DFT results

With DFT-r2SCAN, we obtain for ZnInGaTe₄ (I4̄, #82) (remark: signs depend on the cell's orientation) a second-harmonic coefficient (d14) of 101 pm/V and a second-harmonic coefficient (d31) of -14.1 pm/V.